Sr3C3Te (P-6m2)
functional: r²SCAN
remark: signs depend on the cell's orientation
second-order NLO tensor element d22: -10.5 pm/V

SrCaZnAsP (Cmc21)
functional: r²SCAN
remark: signs depend on the cell's orientation
second-order NLO tensor element d33: 12.4 pm/V
second-order NLO tensor element d32: 4.83 pm/V
second-order NLO tensor element d31: -0.53 pm/V

Ti3Sn2O10 (Cmm2)
functional: r²SCAN
remark: signs depend on the cell's orientation
second-order NLO tensor element d33: -1.67 pm/V
second-order NLO tensor element d31: -0.91 pm/V
second-order NLO tensor element d32: -0.20 pm/V

Sr2ZnSbAs (Cmc21)
functional: r²SCAN
remark: signs depend on the cell's orientation
second-order NLO tensor element d31: 26.9 pm/V
second-order NLO tensor element d33: -3.51 pm/V
second-order NLO tensor element d32: -1.54 pm/V